Simulation summary

FeIn3 [P42/mnm] was studied in AM05, where its unit cell volume equals 326.3 Å³ and its number of formula units Z equals 4.
Within r2SCAN+rVV10, VPbO2 [R-3m] is found to have a unit cell volume (hexagonal axes) of 172.0 Å³, a number of formula units Z of 3 and a volume per atom of 14.33 Å³.
Within r2SCANh, GeOS [I212121] is found to have a unit cell volume (Z = 4) of 240.0 Å³.
TiCuAl [Amm2] was studied in r2SCAN, where its unit cell volume (Z = 8) equals 348.0 Å³.
Within LAK, Y2C electride [R-3m] is found to have a unit cell volume (hexagonal axes) of 213.3 Å³, a number of formula units Z of 3 and a volume per atom of 23.70 Å³.
Zr$_{3}$Fe$_{4}$Si$_{4}$ [Immm] was studied in r2SCAN, where its unit cell volume equals 324.3 Å³ and its number of atoms in the cell equals 22.
Within rMS-RPBEl, Mg3Cd2 [C2/m] is found to have a unit cell volume of 230.2 Å³ and a number of formula units Z of 2.
Within LDA, YZnGa$_{2}$Al$_{4}$ [P4/mmm] is found to have a unit cell volume of 143.2 Å³ and a number of formula units Z of 1.
Within r2SCAN+rVV10, Li$_{2}$Sn$_{2}$S$_{3}$ [C2/c] is found to have a unit cell volume of 600.6 Å³ and a number of formula units Z of 4.
Within PET-OMat-S (machine-learned potential), BaAu$_{2}$P$_{2}$ [P2$_{1}$/m] is found to have a unit cell volume (Z = 2) of 215.5 Å³ and a volume per atom of 21.55 Å³.
TiZr [Pmmn] was studied in EAM (force field), where its unit cell volume (4 atoms) equals 81.54 Å³ and its volume per atom equals 20.38 Å³.
Pb$_{4}$STe$_{3}$ [C2/m] was studied in GFN1-xTB (tight binding), where its unit cell volume equals 448.2 Å³, its number of formula units Z equals 2 and its volume per atom equals 28.01 Å³.
TiNb4MoSn2 [P-4m2] was studied in r2SCAN, where its unit cell volume equals 144.7 Å³ and its number of atoms in the cell equals 8.
Within r2SCAN, Ta5NbC3 [Cm] is found to have a unit cell volume of 249.0 Å³ and a number of atoms in the cell of 18.
PdNiCuIn [I-4m2] was studied in LDA, where its unit cell volume equals 108.2 Å³, its number of formula units Z equals 2 and its volume per atom equals 13.52 Å³.
Within optB88-vdW, CrPt$_{5}$ [P4/mmm] is found to have a unit cell volume of 90.60 Å³ and a number of formula units Z of 1.